First-principles data

- Co3Ti2Si2 (space group R3m): DFT (r2SCAN) unscreened plasma energy of free electrons 1.59 eV, lowest plasmon 18.59 eV, sunlight absorbed by an opaque piece 51 %, daylight through a 10 nm film 18 %, width of hyperbolic range 0.00 eV, mean interband ε2 from 800 to 2500 nm 11